Simulation summary

* Mg2SnGeN4 (space group Pmn21), self-trapped electron: r2SCAN meta-GGA (remark: no self-trapped carrier was found) polaron self-trapping energy 0.00 eV
* zinc-blende GaAs (space group F-43m), Si on As's site next to a vacancy of As: r2SCAN meta-GGA trap level E_t − E_v (2+/0) 0.05 eV, trap level E_t − E_v (0/2−) 0.82 eV